Crystal & Space group & Method & Result \\
\hline
Nb-Cr-Fe compound Nb6Cr5Fe & Immm & DFT-r2SCAN & energy above hull 154 meV/atom; cohesive energy 4.91 eV/atom; states at Fermi level 0.73 per eV per atom; unenhanced Sommerfeld coefficient 20.8 mJ/(mol K²); density 8.19 g/cm³ \\
Ba-Ag-Au compound Ba2AgAu2 & P4/mbm & DFT-r2SCAN & energy above hull 57 meV/atom; cohesive energy 3.36 eV/atom; states at Fermi level 0.51 per eV per atom; unenhanced Sommerfeld coefficient 6.00 mJ/(mol K²); density 8.29 g/cm³; formation energy with spin-orbit coupling -0.591 eV/atom \\